First-principles data

r2SCAN+rVV10 predicts that PdClF (Pc) has a unit cell volume of 102.3 Å³, a number of formula units Z of 2 and a volume per atom of 17.05 Å³.
DFT (r2SCAN) gives Sr2MgIn2N4 (C2/m) a unit cell volume (Z = 4) of 592.9 Å³.
DFT (r2SCAN) gives CuBaSi2 (R-3m) a unit cell volume (hexagonal axes) of 257.4 Å³, a number of atoms in the cell of 12 and a volume per atom of 21.45 Å³.
r2SCAN+rVV10 predicts that TcK6As4 (P63mc) has a unit cell volume (22 atoms) of 722.3 Å³.
PET-OMAD-S (machine-learned potential) gives Lu2Si2O7 (C2/m) a unit cell volume (22 atoms) of 279.9 Å³.
DFT-PBE predicts that V2HfTm2Sb6 (Pmmn) has a unit cell volume of 511.5 Å³ and a number of atoms in the cell of 22.
DFT-PBEsol predicts that cubic GeTe (Fm-3m) has a unit cell volume of 206.1 Å³ and a number of atoms in the cell of 8.
PET-OMAD-S (machine-learned potential) gives GaAuMg2Sr (I4mm) a unit cell volume of 233.7 Å³ and a number of atoms in the cell of 10.
r2SCAN+rVV10 predicts that WSb2 (C2/m) has a unit cell volume (Z = 4) of 255.1 Å³ and a volume per atom of 21.26 Å³.
r2SCAN+U predicts that FeAgNaF6 (P42nm) has a unit cell volume of 239.8 Å³, a number of formula units Z of 2 and a volume per atom of 13.32 Å³.
DFT (r2SCAN) gives MnU2N3 (Immm) a unit cell volume (12 atoms) of 155.3 Å³.
DFT (r2SCAN) gives K2O8IBr (I-4m2) a unit cell volume of 425.9 Å³ and a number of formula units Z of 2.
GFN1-xTB (tight binding) predicts that alpha-Si3N4 has a unit cell volume (Z = 4) of 320.0 Å³.
DFT-PBEsol gives Ga2Pd9Ta (P4/mmm) a unit cell volume of 174.9 Å³ and a number of atoms in the cell of 12.
MACE-MPA-0 (machine-learned potential) gives Ba2UCuO6 (I4/m) a unit cell volume of 309.7 Å³ and a number of atoms in the cell of 20.
DFT (r2SCAN) predicts that Cu3Ni2Fe3 (P4/mmm) has a unit cell volume of 91.20 Å³ and a number of atoms in the cell of 8.
r2SCAN+rVV10 gives Pt2VTe6 (C2/m) a unit cell volume of 464.6 Å³ and a number of formula units Z of 2.
r2SCAN+rVV10 gives IrSi2 (P4/mmm) a unit cell volume (3 atoms) of 44.82 Å³ and a volume per atom of 14.94 Å³.
PBE+D3(BJ) gives SnZnN2 (P-6m2) a unit cell volume of 59.57 Å³ and a number of formula units Z of 1.
SevenNet-l3i5 (machine-learned potential) predicts that Sn2PbCaO6 (Pmm2) has a unit cell volume of 140.3 Å³ and a number of formula units Z of 1.
DFT-PBE gives TiCuKSe3 (Cmcm) a unit cell volume of 561.8 Å³, a number of atoms in the cell of 24 and a volume per atom of 23.41 Å³.
DFT (r2SCAN) predicts that 2H-AlCuO2 has a unit cell volume (8 atoms) of 79.15 Å³.
MACE-MPA-0 (machine-learned potential) gives Sn2GePb5 (Pmm2) a unit cell volume (Z = 1) of 304.5 Å³.
DFT-PBEsol predicts that IrNaS2 (P-3m1) has a unit cell volume (Z = 1) of 71.14 Å³.
DFT (r2SCAN) gives ZrNb2N3 (C2/m) a unit cell volume of 270.6 Å³ and a number of formula units Z of 4.
DFT (r2SCAN) predicts that Ga2NiFe4 (C2/m) has a unit cell volume (Z = 2) of 168.1 Å³.
DFT-PBEsol gives Cu4SnPb7 (P-43m) a unit cell volume of 290.1 Å³ and a number of formula units Z of 1.
DFT (r2SCAN) predicts that NiNa2KO2 (I4/mmm) has a unit cell volume of 193.9 Å³ and a number of atoms in the cell of 12.
r2SCAN+rVV10 predicts that C20H20Br4I2N4 (P-1) has a unit cell volume of 591.0 Å³ and a number of atoms in the cell of 50.
DFT-PBEsol gives V2CN (P-6m2) a unit cell volume of 40.06 Å³ and a number of atoms in the cell of 4.
PET-OMAD-S (machine-learned potential) predicts that CrB-type VB has a unit cell volume (8 atoms) of 70.89 Å³ and a volume per atom of 8.861 Å³.
optB88-vdW gives AlCu (Pm-3m) a unit cell volume (Z = 1) of 27.15 Å³ and a volume per atom of 13.57 Å³.